First-principles data

AlAs, Ni migration by the interstitial mechanism, zinc-blende, charge 0
functional: RPA+ on r2SCAN's orbitals
migration barrier (in all three dimensions): 0.57 eV

YInO3 (P63cm), interstitial H, in the growth that favours it most
functional: r2SCAN with HSE06 band edges
formation energy with Fermi level in mid gap: 0.05 eV

Sn2AgSe3 (C2/m, monoclinic), C2/m site ordering
functional: GGA-PBEsol
volume: 24 Å³ per atom

Zr6CoCl15 (Im-3m, cubic)
functional: r²SCAN
energy above hull: 0.0 meV/atom
cohesive energy: 4.65 eV/atom
density: 3.49 g/cm³

RuNiCl6 (R3, rhombohedral)
functional: r2SCAN+U+rVV10
bulk modulus: 22 GPa

AlZnRh2 (Fm-3m, cubic)
functional: r²SCAN
unscreened plasma energy of free electrons: 6.19 eV
lowest plasmon: 19.88 eV
plasmonic quality −ε1/ε2 at 633 nm: 0.06
sunlight absorbed by an opaque piece: 41 %
daylight through a 10 nm film: 29 %
mean interband ε2 from 800 to 2500 nm: 14

Cd4Te3S (Pmm2)
functional: r²SCAN
band edge's slope at 300 K (conduction edge at a fixed lattice): -0.15 meV/K
band edge's zero point shift (conduction edge at a fixed lattice): -19 meV
band edge's shift at 300 K (conduction edge at a fixed lattice): -55 meV

Al8Cu (I4/mmm, tetragonal)
functional: HISS
volume: 16 Å³ per atom

PaGa2Br6 (R-3, rhombohedral)
functional: r2SCAN+rVV10
volume: 34 Å³ per atom

InBiSe (Pnma, orthorhombic), V_Se^×, Se-rich growth conditions
functional: r2SCAN+rVV10
formation energy: 2.5 eV

ZnCdAsI (R3m, rhombohedral)
functional: HSE
calculated band gap: 1.1 eV

a-ITO (In:Sn = 52:48)
functional: r2SCAN+rVV10
remark: a learned potential made the glass; this method failed its lab check; its conductivities tend to be low
Allen-Feldman thermal conductivity (600 K): 0.885 W/(m K)

BiRh2Sr5 (I4/mcm, tetragonal)
functional: r²SCAN
states at the Fermi level per eV per atom of its element (Sr 4d): 0.37
states at the Fermi level per eV per atom of its element (Rh 4d): 0.28
states at the Fermi level per eV per atom of its element (Bi 6s): 0.039
states at the Fermi level per eV per atom of its element (Bi 6p): 0.23

zinc oxide (P6_3mc, hexagonal), Zn_i
functional: HSE
remark: further charges may be stable
transition level above valence band (+2/+1): 2.31 eV
transition level below conduction band (+2/+1): 0.13 eV
transition level above valence band (+1/0): 2.41 eV
transition level below conduction band (+1/0): 0.03 eV

Mg2BaO3 (Immm, orthorhombic), T = 300 K
functional: r²SCAN
median free path (heat carriers): 12 nm
median speed (heat carriers): 3.4 km/s
median lifetime (heat carriers): 5.9 ps

ordered BaTe0.5Se0.5 (Pmmn, orthorhombic), holes
functional: r2SCAN + SOC
Seebeck coefficient at 300 K (doping 1e+18 per cm³): 466 μV/K
Seebeck coefficient at 300 K (doping 1e+19 per cm³): 278 μV/K
Seebeck coefficient at 300 K (doping 1e+20 per cm³): 143 μV/K
Seebeck coefficient at 300 K (doping 1e+21 per cm³): 47 μV/K

MnCoN2 (R3m, rhombohedral)
functional: r²SCAN
density: 5.75 g/cm³
energy above competing phases: 103 meV/atom
cohesive energy: 4.58 eV/atom
states at Fermi level: 0.31 per eV per atom

RuAl(110) on TaB(111) (CrB structure)
functional: r2SCAN+rVV10
work of separation: 4.50 J/m²
work of adhesion (at most twice the metal's surface energy): 4.50 J/m²
contact angle: 48 degrees
spacing: 1.79 Å

SrxPb1−xHfO3 (x = 0.5)–PbHfxTi1−xO3 (x = 0.75) heterointerface on PbHf0.75Ti0.25O3(001)
functional: a dielectric-dependent hybrid + SOC
remark: this method failed a lab check: barrier for electrons
electron barrier from the first layer into the second: -0.857 eV

VSrHTeO6 (P2_1/c, monoclinic)
functional: r²SCAN
field gradient Vzz (Te): -57.5 ×10²¹ V/m²
field gradient's asymmetry (Te): 0.29

RhTi (Cmmm, orthorhombic)
functional: r²SCAN
nearest neighbours (Ti–Rh): 2.64 Å

ZnSeF (C2, monoclinic), +2.4% biaxial strain parallel to (001), zero out-of-plane strain
functional: DD-RSH-CAM
calculated band gap: 4.0 eV

Zn5PdMg2 (I4/mmm, tetragonal)
functional: r²SCAN
remark: metallic, and in good metals electrons carry most of the heat
bulk over shear modulus: 4.69
longitudinal sound speed: 4.10 km/s
transverse sound speed: 1.67 km/s
mean sound speed: 1.89 km/s
Debye temperature: 227 K
minimum lattice thermal conductivity: 0.67 W/(m K)

Al2ScLa (Fm-3m, cubic)
functional: vdW-DF3-opt1
calculated band gap: 0.0 eV